{"formula": "diruthenium trisilicide (Ru2Si3)", "sg": "I4/mmm, no. 139", "xc": "HSE06", "frequency of the lowest Γ-point optical mode (negative values denote imaginary frequencies) [cm-1]": 129.3}
{"formula": "MgLa2Y", "sg": "P4mm, no. 99", "xc": "r2SCAN", "frequency of the lowest Γ-point optical mode (negative values denote imaginary frequencies) [cm-1]": 62.45}
{"formula": "AlB2N3", "sg": "I-4m2, no. 119", "xc": "PBEsol", "frequency of the lowest Γ-point optical mode (negative values denote imaginary frequencies) [cm-1]": 330.2, "mean phonon thermal conductivity κ_ph at a temperature of 300 K [W m⁻¹ K⁻¹]": 191.5, "basal-plane (⊥ c) lattice thermal conductivity at room temperature [W m⁻¹ K⁻¹]": 220.9, "average lattice thermal conductivity of the isotopically pure crystal at room temperature [W m⁻¹ K⁻¹]": 204.9}
{"formula": "orthorhombic tungsten monoboride", "case": "uniaxially strained by -0.5% along [001]", "xc": "PBEsol", "frequency of the lowest Γ-point optical mode (negative values denote imaginary frequencies) [cm-1]": 151.6}